Simulation summary

calcium zirconium trioxide (CaZrO3) [R-3] / HSE06 hybrid DFT / unit-cell volume (hexagonal axes, 30 atoms): 408.9 Å³ / volume per atom: 13.63 Å³
TaTiSi [F-43m] / DFT (PBEsol) / unit-cell volume: 225.0 Å³ / number of atoms in the cell: 12
GaTiF5 [C2/c] / r²SCAN+U / unit-cell volume (28 atoms): 434.8 Å³ / volume per atom: 15.53 Å³
Cu2ZnSnO4 [P4mm] / PBE+D3(BJ) / unit-cell volume: 112.8 Å³ / number of atoms in the cell: 8 / volume per atom: 14.10 Å³
CdSiP2 [R3m] / SevenNet-0 (machine-learned potential) / unit-cell volume (hexagonal axes, 12 atoms): 267.1 Å³ / volume per atom: 22.26 Å³
pyrite-type platinic oxide / r²SCAN+rVV10 / unit-cell volume (12 atoms): 118.1 Å³
Sb4Se3Te3 [C2/m] / DFT (PBE) / unit-cell volume: 637.6 Å³ / number of formula units Z: 2
CuI [Pm] / vdW-DF-cx / unit-cell volume: 315.6 Å³ / number of atoms in the cell: 12
HfNbW2C4 [Cmmm] / r2SCAN meta-GGA / unit-cell volume (Z = 2): 176.1 Å³ / volume per atom: 11.01 Å³
YHI2 [R3m] / rVV10 / unit-cell volume (hexagonal axes, Z = 3): 322.4 Å³
CuAlSeS [I2_12_12_1] / r²SCANh / unit-cell volume: 318.7 Å³ / number of atoms in the cell: 16
Ga6P3SbAs2 [Pm] / DFT (PBEsol) / unit-cell volume (Z = 1): 266.5 Å³
VIBr [Imma] / r²SCAN+U / unit-cell volume: 727.0 Å³ / number of formula units Z: 8
InSnSeCl [Pmn2_1] / rev-vdW-DF2 / unit-cell volume (8 atoms): 223.0 Å³ / volume per atom: 27.88 Å³
NiBiNO [P4/nmm] / r2SCAN meta-GGA / unit-cell volume: 107.7 Å³ / number of formula units Z: 2
Ca4SnAs [I4mm] / MACE-MPA-0 (machine-learned potential) / unit-cell volume: 363.7 Å³ / number of formula units Z: 2
ScZrFeGe2 [C2/m] / r2SCAN meta-GGA / unit-cell volume (Z = 4): 345.8 Å³ / volume per atom: 17.29 Å³
Ba8PbW16O51(TeO3)7 [Cm] / r2SCAN meta-GGA / unit-cell volume (208 atoms): 3110 Å³ / volume per atom: 14.95 Å³
Cu3AgZn2Sn2S8 [P1] / r2SCAN meta-GGA / unit-cell volume (16 atoms): 330.7 Å³ / volume per atom: 20.67 Å³
Ir2PdNiSi3Ge [Pm] / DFT (PBEsol) / unit-cell volume (8 atoms): 112.4 Å³
Rb2NaScI6 [Fm-3m] / r²SCAN+rVV10 / unit-cell volume: 1650 Å³ / number of formula units Z: 4
LiAcBi [P4/nmm] / r²SCAN+rVV10 / unit-cell volume: 177.7 Å³ / number of formula units Z: 2
LiCa2PO [P4/mmm] / DFT (PBEsol) / unit-cell volume (Z = 1): 83.97 Å³ / volume per atom: 16.79 Å³
CaAu2P [Cm] / r2SCAN meta-GGA / unit-cell volume (Z = 2): 173.8 Å³